Simulation summary

When Sc5Sb4S (I4/mmm) is calculated with DFT-r2SCAN, the mean interband ε2 from 800 to 2500 nm is 13.

When La3Ag4Si4 (Immm) is calculated with DFT-r2SCAN, the mean interband ε2 from 800 to 2500 nm is 17.

We ran DFT-r2SCAN on ScNi6Ge6 (Immm) and found that its mean interband ε2 from 800 to 2500 nm is 35.

We ran DFT-r2SCAN on Mg4Pt2GaSi (P-6m2) and found that its mean interband ε2 from 800 to 2500 nm is 15.

We ran DFT-r2SCAN on Nb4NiBi2 (I4/mcm) and found that its mean interband ε2 from 800 to 2500 nm is 36.

We ran DFT-r2SCAN on Zr5GeBi2 (Pbam) and found that its mean interband ε2 from 800 to 2500 nm is 34.